Calculated properties

At the DFT-HSE06 level, Ag1 Cu1 O3 Sb1 in Pc, monoclinic (at 2.5 gigapascals) shows an average electron effective mass of 1.56 m_0.

According to DFT-r2SCAN, Al1 O1 Zr3 in Cmcm, orthorhombic has an ε_2 at 0.5 eV excluding the intraband (Drude) term of 44, an ε_2 at 0.75 eV excluding the intraband (Drude) term of 38, an ε_2 at 1 eV excluding the intraband (Drude) term of 26, an ε_2 at 1.25 eV excluding the intraband (Drude) term of 21, an ε_2 at 1.5 eV excluding the intraband (Drude) term of 18 and an ε_2 at 2 eV excluding the intraband (Drude) term of 19.